Simulation summary

Ag3Bi3SnS8 (R-3m) by DFT-r2SCAN -> root-mean-square displacement of silver along the c axis at 298 K 0.135 Å, u_rms of Ag perpendicular to c at 298 K 0.160 Å, root-mean-square displacement of bismuth along the c axis at 298 K 0.132 Å, u_rms of Bi perpendicular to c at 298 K 0.105 Å, root-mean-square displacement of tin along the c axis at 298 K 0.109 Å, u_rms of Sn perpendicular to c at 298 K 0.099 Å
CoInCrS3 (P21/m) by DFT-r2SCAN -> Cr rms displacement from equilibrium along a, ⟨u_a²⟩^(1/2), at 298 K 0.096 Å, b-axis RMS displacement of Cr at 298 K 0.080 Å, root-mean-square displacement of chromium along the c axis at 298 K 0.089 Å, S rms displacement from equilibrium along a, ⟨u_a²⟩^(1/2), at 298 K 0.101 Å, b-axis RMS displacement of S at 298 K 0.092 Å, root-mean-square displacement of sulfur along the c axis at 298 K 0.099 Å
Ca2La3Sb3O14 (R-3m) by DFT-r2SCAN -> root-mean-square displacement of calcium along the c axis at 298 K 0.070 Å, u_rms of Ca perpendicular to c at 298 K 0.104 Å, root-mean-square displacement of lanthanum along the c axis at 298 K 0.087 Å, u_rms of La perpendicular to c at 298 K 0.063 Å, root-mean-square displacement of antimony along the c axis at 298 K 0.052 Å, u_rms of Sb perpendicular to c at 298 K 0.053 Å
monoclinic CuAl2CrTi2S8 (Cm, #8) by DFT-r2SCAN -> S rms displacement from equilibrium along a, ⟨u_a²⟩^(1/2), at 298 K 0.080 Å, b-axis RMS displacement of S at 298 K 0.081 Å, root-mean-square displacement of sulfur along the c axis at 298 K 0.080 Å
trigonal SrAl2Ge2O8 (P-3, #147) by DFT-r2SCAN -> root-mean-square displacement of strontium along the c axis at 298 K 0.087 Å, u_rms of Sr perpendicular to c at 298 K 0.098 Å, root-mean-square displacement of aluminum along the c axis at 298 K 0.081 Å, u_rms of Al perpendicular to c at 298 K 0.077 Å, root-mean-square displacement of germanium along the c axis at 298 K 0.079 Å, u_rms of Ge perpendicular to c at 298 K 0.074 Å
orthorhombic yttrium manganate by r²SCAN+U -> Y rms displacement from equilibrium along a, ⟨u_a²⟩^(1/2), at 298 K 0.064 Å, b-axis RMS displacement of Y at 298 K 0.070 Å, root-mean-square displacement of yttrium along the c axis at 298 K 0.069 Å, Mn rms displacement from equilibrium along a, ⟨u_a²⟩^(1/2), at 298 K 0.069 Å, b-axis RMS displacement of Mn at 298 K 0.059 Å, root-mean-square displacement of manganese along the c axis at 298 K 0.060 Å
tetragonal Sr2Ti2As2OF2 (I4/mmm, #139) by DFT-r2SCAN -> root-mean-square displacement of strontium along the c axis at 298 K 0.096 Å, u_rms of Sr perpendicular to c at 298 K 0.087 Å, root-mean-square displacement of titanium along the c axis at 298 K 0.092 Å, u_rms of Ti perpendicular to c at 298 K 0.077 Å, root-mean-square displacement of arsenic along the c axis at 298 K 0.079 Å, u_rms of As perpendicular to c at 298 K 0.082 Å
rhombohedral K3Tl3SnO8 (R-3m, #166) by DFT-r2SCAN -> root-mean-square displacement of oxygen along the c axis at 298 K 0.094 Å, u_rms of O perpendicular to c at 298 K 0.089 Å
monoclinic nickel dithiocyanate (C2/m, #12) by r²SCAN+rVV10 -> N rms displacement from equilibrium along a, ⟨u_a²⟩^(1/2), at 298 K 0.092 Å, b-axis RMS displacement of N at 298 K 0.130 Å, root-mean-square displacement of nitrogen along the c axis at 298 K 0.126 Å, S rms displacement from equilibrium along a, ⟨u_a²⟩^(1/2), at 298 K 0.093 Å, b-axis RMS displacement of S at 298 K 0.117 Å, root-mean-square displacement of sulfur along the c axis at 298 K 0.115 Å
triclinic K2Co(H2P2O7)2·2H2O (P-1, #2) by r²SCAN+U -> K rms displacement from equilibrium along a, ⟨u_a²⟩^(1/2), at 298 K 0.166 Å, b-axis RMS displacement of K at 298 K 0.163 Å, root-mean-square displacement of potassium along the c axis at 298 K 0.155 Å, Co rms displacement from equilibrium along a, ⟨u_a²⟩^(1/2), at 298 K 0.109 Å, b-axis RMS displacement of Co at 298 K 0.107 Å, root-mean-square displacement of cobalt along the c axis at 298 K 0.102 Å
rhombohedral Ca3LaRhO6 (R-3c, #167) by DFT-r2SCAN -> root-mean-square displacement of oxygen along the c axis at 298 K 0.085 Å, u_rms of O perpendicular to c at 298 K 0.100 Å
Ag2AuAlF6 (C2/m) by DFT-r2SCAN -> Ag rms displacement from equilibrium along a, ⟨u_a²⟩^(1/2), at 298 K 0.113 Å, b-axis RMS displacement of Ag at 298 K 0.144 Å, root-mean-square displacement of silver along the c axis at 298 K 0.129 Å, Au rms displacement from equilibrium along a, ⟨u_a²⟩^(1/2), at 298 K 0.095 Å, b-axis RMS displacement of Au at 298 K 0.139 Å, root-mean-square displacement of gold along the c axis at 298 K 0.103 Å
Ag2ScInO4 (P-3m1) by DFT-r2SCAN -> root-mean-square displacement of silver along the c axis at 298 K 0.072 Å, u_rms of Ag perpendicular to c at 298 K 0.131 Å, root-mean-square displacement of scandium along the c axis at 298 K 0.090 Å, u_rms of Sc perpendicular to c at 298 K 0.068 Å, root-mean-square displacement of indium along the c axis at 298 K 0.086 Å, u_rms of In perpendicular to c at 298 K 0.068 Å
trigonal Ba3NiSn2O9 (P-3m1, #164) by r²SCAN+U -> root-mean-square displacement of oxygen along the c axis at 298 K 0.090 Å, u_rms of O perpendicular to c at 298 K 0.091 Å
Nd2Be2SiO7 (P-421m) by DFT-r2SCAN -> root-mean-square displacement of neodymium along the c axis at 298 K 0.066 Å, u_rms of Nd perpendicular to c at 298 K 0.058 Å, root-mean-square displacement of beryllium along the c axis at 298 K 0.067 Å, u_rms of Be perpendicular to c at 298 K 0.074 Å, root-mean-square displacement of silicon along the c axis at 298 K 0.058 Å, u_rms of Si perpendicular to c at 298 K 0.055 Å
orthorhombic KPrF4 (Pnma, #62) by DFT-r2SCAN -> K rms displacement from equilibrium along a, ⟨u_a²⟩^(1/2), at 298 K 0.104 Å, b-axis RMS displacement of K at 298 K 0.137 Å, root-mean-square displacement of potassium along the c axis at 298 K 0.109 Å, Pr rms displacement from equilibrium along a, ⟨u_a²⟩^(1/2), at 298 K 0.076 Å, b-axis RMS displacement of Pr at 298 K 0.067 Å, root-mean-square displacement of praseodymium along the c axis at 298 K 0.083 Å
monoclinic Ba2LaMoO6 (P2_1/c, #14) by r²SCAN+U -> Mo rms displacement from equilibrium along a, ⟨u_a²⟩^(1/2), at 298 K 0.063 Å, b-axis RMS displacement of Mo at 298 K 0.062 Å, root-mean-square displacement of molybdenum along the c axis at 298 K 0.064 Å, O rms displacement from equilibrium along a, ⟨u_a²⟩^(1/2), at 298 K 0.116 Å, b-axis RMS displacement of O at 298 K 0.124 Å, root-mean-square displacement of oxygen along the c axis at 298 K 0.116 Å
tetragonal LaPtGe (I4_1md, #109) by DFT-r2SCAN -> root-mean-square displacement of lanthanum along the c axis at 298 K 0.097 Å, u_rms of La perpendicular to c at 298 K 0.096 Å, root-mean-square displacement of platinum along the c axis at 298 K 0.091 Å, u_rms of Pt perpendicular to c at 298 K 0.095 Å, root-mean-square displacement of germanium along the c axis at 298 K 0.086 Å, u_rms of Ge perpendicular to c at 298 K 0.106 Å
tetragonal Mo5B3 (I4/mcm, #140) by DFT-r2SCAN -> root-mean-square displacement of molybdenum along the c axis at 298 K 0.052 Å, u_rms of Mo perpendicular to c at 298 K 0.050 Å, root-mean-square displacement of boron along the c axis at 298 K 0.073 Å, u_rms of B perpendicular to c at 298 K 0.066 Å
B-type scandium(III) oxide by DFT-r2SCAN -> Sc rms displacement from equilibrium along a, ⟨u_a²⟩^(1/2), at 298 K 0.072 Å, b-axis RMS displacement of Sc at 298 K 0.062 Å, root-mean-square displacement of scandium along the c axis at 298 K 0.066 Å, O rms displacement from equilibrium along a, ⟨u_a²⟩^(1/2), at 298 K 0.081 Å, b-axis RMS displacement of O at 298 K 0.073 Å, root-mean-square displacement of oxygen along the c axis at 298 K 0.072 Å
CsCeCuS3 (Cmcm) by r²SCAN+rVV10 -> Cu rms displacement from equilibrium along a, ⟨u_a²⟩^(1/2), at 298 K 0.119 Å, b-axis RMS displacement of Cu at 298 K 0.129 Å, root-mean-square displacement of copper along the c axis at 298 K 0.096 Å, S rms displacement from equilibrium along a, ⟨u_a²⟩^(1/2), at 298 K 0.095 Å, b-axis RMS displacement of S at 298 K 0.107 Å, root-mean-square displacement of sulfur along the c axis at 298 K 0.095 Å
LiMg2ReN4 (Pmn21) by DFT-r2SCAN -> Re rms displacement from equilibrium along a, ⟨u_a²⟩^(1/2), at 298 K 0.060 Å, b-axis RMS displacement of Re at 298 K 0.057 Å, root-mean-square displacement of rhenium along the c axis at 298 K 0.065 Å, N rms displacement from equilibrium along a, ⟨u_a²⟩^(1/2), at 298 K 0.080 Å, b-axis RMS displacement of N at 298 K 0.079 Å, root-mean-square displacement of nitrogen along the c axis at 298 K 0.086 Å
monoclinic Ni5O6 (C2/m, #12) by r²SCAN+U -> Ni rms displacement from equilibrium along a, ⟨u_a²⟩^(1/2), at 298 K 0.063 Å, b-axis RMS displacement of Ni at 298 K 0.060 Å, root-mean-square displacement of nickel along the c axis at 298 K 0.063 Å, O rms displacement from equilibrium along a, ⟨u_a²⟩^(1/2), at 298 K 0.072 Å, b-axis RMS displacement of O at 298 K 0.068 Å, root-mean-square displacement of oxygen along the c axis at 298 K 0.072 Å
Mn4Al11 (P-1) by DFT-r2SCAN -> Mn rms displacement from equilibrium along a, ⟨u_a²⟩^(1/2), at 298 K 0.066 Å, b-axis RMS displacement of Mn at 298 K 0.063 Å, root-mean-square displacement of manganese along the c axis at 298 K 0.067 Å, Al rms displacement from equilibrium along a, ⟨u_a²⟩^(1/2), at 298 K 0.084 Å, b-axis RMS displacement of Al at 298 K 0.082 Å, root-mean-square displacement of aluminum along the c axis at 298 K 0.085 Å